Computed values

With r2SCAN, we obtain for Mg4Ag2In5 [P2/m, No. 10] a Drude plasma frequency of 6.28 eV, a Fermi-surface rms average of vF of 10.1 ×10⁵ m/s, a ρλ of 13.4 ×10⁻¹⁶ Ω m², a lowest free-carrier plasma energy of 5.61 eV, a largest principal value of ωp of 7.17 eV and a ρλ product along the best axis of 11.2 ×10⁻¹⁶ Ω m².